Simulation summary

Formula; Symmetry; Functional; Remark; Result
FeSi-type RuGe; -; DFT (PBE); -; "volume of the unit cell 116.8 Å³; number of atoms in the cell 8"
stannite Cu2CdSnTe4; -; DFT (PBEsol); -; volume of the unit cell (Z = 2) 469.3 Å³
LiSnAs; #166; r2SCAN+rVV10; -; "volume of the unit cell (hexagonal axes) 394.9 Å³; number of atoms in the cell 18"
Co2PtAl3; #123; MACE-MPA-0 (machine-learned potential); doubtful: it relaxed to a cell whose proportions differ from the given one's by over 8%; "volume of the unit cell 75.34 Å³; number of atoms in the cell 6"